Computed values

At the DFT-r2SCAN level, CdZn3GeO6 (space group R3m, rhombohedral) shows a volume of the unit cell (hexagonal axes) of 389.9 Å³ and a number of atoms in the cell of 33.
According to DFT-r2SCAN, V4C2SSe (space group P-6m2, hexagonal) has a volume of the unit cell of 93.73 Å³ and a number of formula units Z of 1.
At the DFT-r2SCAN level, RbCu(SH)2 (space group C2) shows a volume of the unit cell of 276.4 Å³ and a number of formula units Z of 2.
According to DFT-r2SCAN, HgAlP3O9 (space group P-6c2, hexagonal) has a volume of the unit cell (Z = 2) of 370.4 Å³.
According to MACE-MPA-0 (machine-learned potential), Co2NiPt2CuAl6 (space group Pmm2) has a volume of the unit cell (Z = 1) of 155.4 Å³.
According to DFT-HSE06, Mg4Zr3TiO12 (space group P-1) has a volume of the unit cell (20 atoms) of 219.4 Å³.
According to SevenNet-0 (machine-learned potential), Zr6Cr3Ir2Au (space group Cmmm, orthorhombic) has a volume of the unit cell (Z = 2) of 426.6 Å³.
At the PBE+D3(BJ) level, TaSTe (space group R3m, rhombohedral) shows a volume of the unit cell (hexagonal axes) of 196.8 Å³ and a number of atoms in the cell of 9.
At the DFT (LDA) level, W2C (space group P-31m) shows a volume of the unit cell of 110.0 Å³ and a number of formula units Z of 3.
According to PET-OMAD-S (machine-learned potential), ordered InP0.5As0.5 (space group P3m1, trigonal) has a volume of the unit cell of 107.2 Å³ and a number of atoms in the cell of 4.
At the DFT-r2SCAN level, NaCuGa2Te4 (space group I-42m, tetragonal) shows a volume of the unit cell (16 atoms) of 487.8 Å³.
According to PET-OMAD-S+D3(BJ) (machine-learned potential), Cs2RbMg3H9 (space group R-3m) has a volume of the unit cell (hexagonal axes) of 662.2 Å³, a number of atoms in the cell of 45 and a volume per atom of 14.72 Å³.
At the DFT-PBEsol level, ZrTi2 (space group P6/mmm, hexagonal) shows a volume of the unit cell (3 atoms) of 55.92 Å³ and a volume per atom of 18.64 Å³.
According to HISS+SOC, CuHg2GaSe4 (space group I-4, tetragonal) has a volume of the unit cell of 397.8 Å³, a number of atoms in the cell of 16 and a volume per atom of 24.86 Å³.
According to DFT-r2SCAN, Zr3TaC2 (space group P-3m1, trigonal) has a volume of the unit cell (12 atoms) of 196.1 Å³ and a volume per atom of 16.34 Å³.
At the r²SCAN+rVV10 level, Tl2PdI2Br2 (space group Pmm2) shows a volume of the unit cell (7 atoms) of 254.4 Å³ and a volume per atom of 36.34 Å³.
At the DFT-r2SCAN level, FrNa2P (space group Pmmn, orthorhombic) shows a volume of the unit cell of 262.3 Å³ and a number of formula units Z of 2.
At the PET-OMat-S (machine-learned potential) level, AuInSeTe (space group R3m, rhombohedral) shows a volume of the unit cell (hexagonal axes) of 385.1 Å³ and a number of atoms in the cell of 12.
According to DFT-r2SCAN, Na9Ca3O4 (space group R-3m) has a volume of the unit cell (hexagonal axes) of 1149 Å³ and a number of formula units Z of 3.
According to DFT-r2SCAN, Ba4Ag3 (space group R-3m) has a volume of the unit cell (hexagonal axes, 21 atoms) of 814.4 Å³.
According to DFT (LDA), Cs2AgPbBr6 (space group I4/m, tetragonal) has a volume of the unit cell of 657.9 Å³, a number of formula units Z of 2 and a volume per atom of 32.90 Å³.
According to PET-MAD-S 1.6 (machine-learned potential), Ti2CSn MAX phase (space group P63/mmc) has a volume of the unit cell of 119.8 Å³ and a number of atoms in the cell of 8.
At the SevenNet-0 (machine-learned potential) level, InRhCo2C (space group P4/mmm, tetragonal) shows a volume of the unit cell (5 atoms) of 60.98 Å³.
At the HSEsol level, Ti3Mo4 (space group I4/mmm, tetragonal) shows a volume of the unit cell (Z = 2) of 216.9 Å³.
At the DFT-r2SCAN level, LiCa2PuO6 (space group P21/c) shows a volume of the unit cell of 251.2 Å³, a number of atoms in the cell of 20 and a volume per atom of 12.56 Å³.
According to DFT-PBEsol, InAlNSb (space group R3m, rhombohedral) has a volume of the unit cell (hexagonal axes) of 256.5 Å³ and a number of atoms in the cell of 12.
According to r²SCAN+D3, double perovskite cesium sodium bismuth chloride has a volume of the unit cell (40 atoms) of 1258 Å³.
According to SOGGA, CsRbHg2SbP (space group P-3m1) has a volume of the unit cell of 405.6 Å³ and a number of formula units Z of 2.
According to DFT-PBEsol, VGeW (space group I4mm, tetragonal) has a volume of the unit cell (6 atoms) of 85.40 Å³.
At the PBE+U level, Gd4Fe3B6 (space group R-3m, rhombohedral) shows a volume of the unit cell (hexagonal axes) of 549.5 Å³ and a number of atoms in the cell of 39.
According to r²SCAN+U, Ni13VO16 (space group P4/mmm, tetragonal) has a volume of the unit cell (30 atoms) of 289.5 Å³.
At the DFT-PBEsol level, CuMnBiSe3 (space group P21/m) (remark: not the ground state) shows a volume of the unit cell of 254.4 Å³ and a number of formula units Z of 2.